DFT results

According to r²SCAN with HSE06 band edges, a vacant Te site in MgGeTeO6 (P-31c) (in equilibrium with the phases into which the crystal would decompose) (remark: further charges may be stable) has a defect formation energy with EF halfway between the VBM and CBM of 10.19 eV.

According to r²SCAN+rVV10 with HSE06 band edges, a vacant S site in WSeS (P-3m1) (site 2d at 1/3 2/3 0.94, in the growth that favours it most) has a defect formation energy with EF halfway between the VBM and CBM of 2.29 eV.

According to r²SCAN+rVV10 with HSE06 band edges, a vacant Zn site in wurtzite ZnTe (in the growth that favours it most) has a defect formation energy with EF halfway between the VBM and CBM of 0.12 eV.

According to r²SCAN with HSE06 band edges, antisite As on the Mg sublattice in Mg2AsN3 (Cmc21) (in equilibrium with the phases into which the crystal would decompose) (remark: further charges may be stable) has a defect formation energy with EF halfway between the VBM and CBM of 3.42 eV.

According to r²SCAN+rVV10 with HSE06 band edges, antisite S on the Cd sublattice in Cd3SeS2 (Fdd2) (site 16b at 0.01 0.08 0.5, in the growth that favours it most) has a defect formation energy with EF halfway between the VBM and CBM of 2.15 eV.

According to r²SCAN with HSE06 band edges, F on O's site in YBi(PO4)2 (I-4m2) (site 8i at 0.17 0 0.66, in the growth that favours it most) (remark: further charges may be stable) has a defect formation energy with EF halfway between the VBM and CBM of 0.96 eV.

According to r²SCAN with HSE06 band edges, a N dopant on a S site in CuZn2AlS4 (I-42m) (in the growth that favours it most) (remark: further charges may be stable) has a defect formation energy with EF halfway between the VBM and CBM of 1.90 eV.

According to r²SCAN with HSE06 band edges, Sn on Bi's site in BiGaTeO6 (P312) (in the growth that favours it most) (remark: further charges may be stable) has a defect formation energy with EF halfway between the VBM and CBM of 1.95 eV.

According to r²SCAN+rVV10 with HSE06 band edges, a F dopant on a S site in MgCd4S5 (I-4) (site 8g at 0.1 0.81 0.76, in the growth that favours it most) (remark: further charges may be stable) has a defect formation energy with EF halfway between the VBM and CBM of 1.31 eV.

At the r²SCAN+rVV10 with HSE06 band edges level, Se vacancy in MgZnTeSe (R3m) (in the growth that favours it most) shows a defect formation energy with EF halfway between the VBM and CBM of 2.13 eV.

At the r²SCAN with HSE06 band edges level, a vacant Ca site in rhombohedral Ca3SiO5 (R3m) (site 9b at 0.17 0.83 0.78, in the growth that favours it most) (remark: The perfect crystal gains by a distortion that a defect or a carrier set off in another calculation, so it is probably unstable at 0 K, and these numbers are for the undistorted form) shows a defect formation energy with EF halfway between the VBM and CBM of 0.07 eV.

At the r²SCAN+rVV10 with HSE06 band edges level, antisite Se on the S sublattice in Cd2ZnSe2S (Cmc21) (in the growth that favours it most) (remark: Its formation energy is below zero at every Fermi level, so either the crystal takes up this defect in bulk, or a competing phase that would limit it isn't listed) shows a defect formation energy with EF halfway between the VBM and CBM of -0.13 eV.

According to r²SCAN+rVV10 with HSE06 band edges, Fe on Zn's site in BaCaZnP2 (Cmc21) (in the growth that favours it most) has a defect formation energy with EF halfway between the VBM and CBM of 0.58 eV.

According to r²SCAN+rVV10 with HSE06 band edges, antisite As on the Sb sublattice in SbAs3Se6 (P21/m) (in the growth that favours it most) (remark: further charges may be stable) has a defect formation energy with EF halfway between the VBM and CBM of 0.03 eV.

According to r²SCAN+rVV10 with HSE06 band edges, a P dopant on a N site in C10H8CdN6S2 (Cmce) (site 16g at 0.17 0.08 0.15, in equilibrium with the phases into which the crystal would decompose) has a defect formation energy with EF halfway between the VBM and CBM of 2.78 eV.

According to r²SCAN with HSE06 band edges, antisite Ga on the Al sublattice in Ga2Al2As2O9 (Pbam) (in the growth that favours it most) (remark: further charges may be stable) has a defect formation energy with EF halfway between the VBM and CBM of 0.24 eV.

At the r²SCAN with HSE06 band edges level, an Al dopant on a Si site in wurtzite-stannite Cu2MgSiSe4 (in the growth that favours it most) shows a defect formation energy with EF halfway between the VBM and CBM of -0.03 eV.

According to r²SCAN with HSE06 band edges, a K dopant on a Ba site in Ba3Bi2(PO4)4 (C2/c) (site 8f at 0.22 0.06 0.77, in the growth that favours it most) (remark: further charges may be stable) has a defect formation energy with EF halfway between the VBM and CBM of 0.11 eV.

At the r²SCAN with HSE06 band edges level, a N dopant on a S site in BaPt2S3 (P41212) (site 4a at 0.74 0.74 0, in the growth that favours it most) shows a defect formation energy with EF halfway between the VBM and CBM of 2.44 eV.

At the r²SCAN+rVV10 with HSE06 band edges level, antisite Cd on the Zn sublattice in CdZnTe2 (P3m1) (in the growth that favours it most) shows a defect formation energy with EF halfway between the VBM and CBM of -0.09 eV.

At the r²SCAN with HSE06 band edges level, a Cu interstitial in chalcopyrite CuGaS2 (I-42d) (in the growth that favours it most) (remark: further charges may be stable) shows a defect formation energy with EF halfway between the VBM and CBM of 1.78 eV.

At the r²SCAN+rVV10 with HSE06 band edges level, Li on Mg's site in Bi2MgSe4 (R-3m) (in the growth that favours it most) shows a defect formation energy with EF halfway between the VBM and CBM of -0.34 eV.

According to r²SCAN+rVV10 with HSE06 band edges, a Cl dopant on a Se site in Ga7Se10 (R32) (site 9d at 0.59 0 0, in the growth that favours it most) (remark: further charges may be stable) has a defect formation energy with EF halfway between the VBM and CBM of 0.88 eV.

At the r²SCAN with HSE06 band edges level, Si on As's site in SrAs2O6 (P-31m) (in the growth that favours it most) shows a defect formation energy with EF halfway between the VBM and CBM of 1.29 eV.